DFT results

r²SCAN predicts that HoRuSi (space group Pnma) has a plasma frequency of 2.98 eV, a rms Fermi velocity of 2.80 ×10⁵ m/s, a resistivity times mean free path of 16.9 ×10⁻¹⁶ Ω m², a lowest plasma frequency of 2.09 eV, a highest plasma frequency of 3.71 eV and a resistivity times mean free path along best axis of 12.1 ×10⁻¹⁶ Ω m².

r²SCAN gives Sc6CN2 (space group C2/m) a wavelength (dip in reflectance) of 460 nm and a reflectance (dip in reflectance) of 25 %.

r²SCAN gives Rh2PtSb (space group Immm) a states at the Fermi level of 1.09 per eV per atom.

r²SCAN gives the 99Ru Mössbauer spectrum of La5RuIn2 (space group Pbam) an isomer shift against Ru metal (Ru) of 0.29 mm/s, a quadrupole coupling (Ru) of 1.10 mm/s, a field gradient Vzz (Ru) of 14.2 ×10²¹ V/m² and a field gradient's asymmetry (Ru) of 0.68.

r2SCAN+rVV10 predicts that ordered HgSe0.8S0.2 (space group R3m) has a states at the Fermi level per eV per atom of its element (Hg 5d) of 0.002, a states at the Fermi level per eV per atom of its element (Se 4p) of 0.016 and a states at the Fermi level per eV per atom of its element (S 3p) of 0.005.

r2SCAN+U gives LiLuCu2F8 (space group I422) a field gradient Vzz (F) of 7.39 ×10²¹ V/m² and a field gradient's asymmetry (F) of 0.47.

r²SCAN gives ScMgB4 (space group P6/mmm) an interband ε2 (0.5 eV) of 9.4, an interband ε2 (0.75 eV) of 10, an interband ε2 (1 eV) of 8.1, an interband ε2 (1.25 eV) of 6.9, an interband ε2 (1.5 eV) of 6.4 and an interband ε2 (2 eV) of 9.4.

r²SCAN gives Ba3LuB9O18 (space group P63/m) an energy above hull of 3 meV/atom, a cohesive energy of 6.72 eV/atom and a density of 4.30 g/cm³.

WC predicts that K3Ta2BiO9 (space group P-3m1) has a shear modulus (Hill average) of 110.2 GPa, a Young's modulus (Hill average) of 270.0 GPa, an elastic constant C11 of 302.7 GPa, an elastic constant C12 of 80.98 GPa and an elastic constant C13 of 106.9 GPa.

r²SCAN predicts that weberite-type Na2Te2O7 (remark: without LO-TO splitting) has a top optical phonon of 841 cm⁻¹.

r²SCAN gives Ce4AmN5 (space group I4/mmm) a states at the Fermi level of 0.82 per eV per atom.

r²SCAN gives Ce2PtGa (space group Amm2) a nearest neighbours (Pt–Ga) of 2.73 Å and a nearest neighbours (Ce–Pt) of 3.08 Å.